{"compound": "GdU2O6F", "space_group": "No. 39", "method": "DFT (r2SCAN)", "ρ [g/cm3]": 10.08, "energy relative to competing phases [meV atom⁻¹]": 59, "cohesive energy of the solid [eV/atom]": 6.96}
{"compound": "Ca2PtSiI", "space_group": "No. 160", "method": "DFT (r2SCAN)", "ρ [g/cm3]": 5.44, "energy relative to competing phases [meV atom⁻¹]": -51, "cohesive energy of the solid [eV/atom]": 4.46, "DOS(E_F) [per eV per atom]": 0.37}